DFT results

Formula & Symmetry & Functional & Remark & Result \\
\hline
SnGe3 & P3m1, trigonal & GGA-PBEsol & - & conventional cell volume (4 atoms) 102.7 Å³ \\
Li6CS & P-6m2 & GGA-PBEsol & - & conventional cell volume (8 atoms) 95.50 Å³ \\
TaHfC2 & P4/mmm, tetragonal & r2SCAN meta-GGA & - & conventional cell volume 47.07 Å³; number of formula units Z 1 \\
Al2SrP2 & P63/mmc, hexagonal & PBEsol+D3 & - & conventional cell volume (10 atoms) 220.5 Å³ \\
FeLiNa2H6 & Fm-3m, cubic & PET-OMat-S (machine-learned potential) & - & conventional cell volume (Z = 4) 368.0 Å³; volume per atom 9.200 Å³ \\
VBO4 & I41/amd, tetragonal & r2SCAN meta-GGA & - & conventional cell volume 190.1 Å³; number of formula units Z 4; volume per atom 7.920 Å³ \\
BCT-zinc(II) oxide & - & AM05 & - & conventional cell volume (8 atoms) 99.19 Å³ \\
SnSi7 & R3, rhombohedral & DFT-LDA & - & conventional cell volume (hexagonal axes) 458.0 Å³; number of formula units Z 3 \\
cesium tin triiodide (CsSnI3) & C2/m, monoclinic & r²SCAN+rVV10 & - & conventional cell volume 1844 Å³; number of atoms in the cell 40 \\
FeMnBaP2O8 & R3, rhombohedral & GGA-PBEsol & not the ground state & conventional cell volume (hexagonal axes, 39 atoms) 479.0 Å³ \\
V2MgBa2O8 & R-3m, rhombohedral & HSE06 hybrid DFT & - & conventional cell volume (hexagonal axes) 568.6 Å³; number of formula units Z 3; volume per atom 14.58 Å³ \\
Hf2SnTiO8 & Cmm2 & GGA-PBEsol & - & conventional cell volume (24 atoms) 284.9 Å³ \\
Zn5PbSeTe5 & P3m1, trigonal & GGA-PBEsol & - & conventional cell volume (Z = 1) 350.4 Å³; volume per atom 29.20 Å³ \\
BiCaBS4 & C2/m, monoclinic & DFT-LDA & - & conventional cell volume (28 atoms) 604.9 Å³ \\
W2Nb2S5Se3 & Pm, monoclinic & r²SCAN+D3(BJ) & - & conventional cell volume 236.8 Å³; number of formula units Z 1 \\
Sn4AuGd2 & P-4m2, tetragonal & SevenNet-0 (machine-learned potential) & - & conventional cell volume (7 atoms) 188.3 Å³ \\
ZnPt5Fe2 & I4/mmm, tetragonal & GGA-PBEsol & - & conventional cell volume (16 atoms) 223.8 Å³ \\
AlMo3Ge5 & C2, monoclinic & r2SCAN meta-GGA & - & conventional cell volume (Z = 2) 269.3 Å³ \\
Ge2MoTe4 & C2/m, monoclinic & GAM & - & conventional cell volume (Z = 2) 463.8 Å³ \\
NaSb2NbO6 & P4mm, tetragonal & MACE-MPA-0+D3(BJ) (machine-learned potential) & - & conventional cell volume (10 atoms) 145.3 Å³; volume per atom 14.53 Å³ \\
CaBi6O20As4 & P-1, triclinic & r2SCAN meta-GGA & - & conventional cell volume (31 atoms) 447.9 Å³ \\
Al2PAs & R3m, rhombohedral & SCAN & - & conventional cell volume (hexagonal axes) 259.5 Å³; number of atoms in the cell 12 \\
Ga3Zr6Si & Amm2, orthorhombic & r2SCAN meta-GGA & - & conventional cell volume 393.0 Å³; number of atoms in the cell 20 \\
Ga2PSb & Cm, monoclinic & HISS & - & conventional cell volume 381.1 Å³; number of formula units Z 4; volume per atom 23.82 Å³ \\
FeMn4Hf5 & P4/mmm, tetragonal & DFT-LDA & doubtful & conventional cell volume (Z = 1) 146.0 Å³ \\
InHgAsSe & Cm, monoclinic & GGA-PBEsol & - & conventional cell volume 228.0 Å³; number of atoms in the cell 8 \\
IrScBaO6 & P312, trigonal & GGA-PBEsol & - & conventional cell volume (9 atoms) 137.7 Å³; volume per atom 15.30 Å³ \\
InCoPd2 & I4/mmm, tetragonal & GGA-PBEsol & - & conventional cell volume (Z = 2) 119.4 Å³; volume per atom 14.92 Å³ \\
Cr2Ba3O5F2 & I4/mmm, tetragonal & PBE+U & - & conventional cell volume (Z = 2) 361.7 Å³ \\
Zr2Sr3O7 & I4/mmm, tetragonal & SevenNet-l3i5 (machine-learned potential) & - & conventional cell volume 371.2 Å³; number of formula units Z 2 \\
K3O4F & I4/mmm, tetragonal & r2SCAN meta-GGA & - & conventional cell volume (16 atoms) 275.6 Å³ \\
Zr6GaO & R-3 & BEEF-vdW & - & conventional cell volume (hexagonal axes) 476.5 Å³; number of atoms in the cell 24 \\